Calculations on Ba2Zn3In4Ga (P-4m2) with DFT (r2SCAN) yield a density of states at the Fermi energy of 0.34 per eV per atom. Calculations on MnSr$_{2}$Ge$_{2}$O$_{7}$ (P$\bar{4}$2$_{1}$m) with r²SCAN+U yield a thermal pressure slope ∂P$_{th}$/∂T along a at room temperature of 2.8 MPa/K, a compressive thermal stress along b per unit temperature rise in a fixed cell at room temperature of 2.8 MPa/K and a temperature derivative of thermal pressure in the c direction at room temperature of 3.2 MPa/K. With DFT (r2SCAN), we obtain for La5InAl5 (P-6m2) a per-atom electron population of the occupied La(5d) states of 2.2, a centroid of the occupied La 5d PDOS (E$_{F}$ = 0) of -1.62 eV, a per-atom electron population of the occupied La(4f) states of 0.1, a centroid of the occupied La 4f PDOS (E$_{F}$ = 0) of -1.02 eV, a per-atom electron population of the occupied In(5s) states of 1.2 and a centroid of the occupied In 5s PDOS (E$_{F}$ = 0) of -5.08 eV. Calculations on CuScS2 (C2/m) (at 600 K) with DFT (r2SCAN) yield a lattice thermal conductivity (k$_{L}$) of 1.6 W/m·K, an isotopically pure lattice thermal conductivity of 1.6 W/m·K, a κ$_{ph}$ with boundary scattering for 100 nm grains of 1.2 W/m·K, a thermal diffusivity due to phonons of 0.72 mm²/s, a volumetric specific heat at constant volume of 2.22 MJ/(m³ K) and a heat-capacity-weighted anharmonic linewidth (% of frequency) of 7.8. Calculations on NpHgK$_{2}$Cl$_{6}$ (R3) with r²SCAN+rVV10 yield an electron eff. mass (ab plane) of 42 mₑ and an electron m* (∥ c) of 39 mₑ. Calculations on chalcopyrite GaAgSe$_{2}$ (I$\bar{4}$2d) with r²SCAN+rVV10 yield an Ag RMS displacement per axis at 0 K of 0.056 Å, a Ga RMS displacement per axis at 0 K of 0.046 Å and a Se RMS displacement per axis at 0 K of 0.046 Å. With r²SCAN+rVV10 shifted to the HSE06 gap, we obtain for MgCu$_{2}$K$_{2}$Cl$_{6}$ (C2/m) a long-wavelength refractive index of 1.73, a high-frequency dielectric constant of 2.98, an optical constant n at 589 nm of 1.76, a static electronic birefringence of 0.038, a Δn(589 nm) of 0.037 and an Abbe number V$_{d}$ of 32. With r²SCAN-L, we obtain for CsCl-type CoSi an atomic volume of 10.6 Å3/atom. With vdW-DF2, we obtain for Al$_{2}$Ca$_{3}$Si$_{3}$O$_{12}$ (Ia$\bar{3}$d) a theoretical E$_{g}$ of 4.88 eV. Calculations on the hexagonal NbN (10$\bar{1}$2)/monoclinic Ga$_{2}$O$_{3}$ (100) interface, lattice match 2 with r²SCAN+rVV10 (remark: this method failed a lab check: work of separation) yield a work of separation of 2.76 J m-2. Calculations on Ta3Nb3Sn2 (Pmm2) with DFT (r2SCAN) yield a Drude plasma frequency of 3.38 eV, an rms Fermi velocity ⟨v_F²⟩^(1/2) of 2.65 ×10⁵ m/s, a resistivity–mean free path product (ρλ) of 12.4 ×10⁻¹⁶ Ω m², a smallest principal plasma frequency of 3.27 eV, a max. plasma freq. of 3.49 eV and a ρλ product along the best axis of 12.0 ×10⁻¹⁶ Ω m². Calculations on KCu2VO4 (I-42m) with DFT (PBEsol) yield a theoretical E$_{g}$ of 0.56 eV.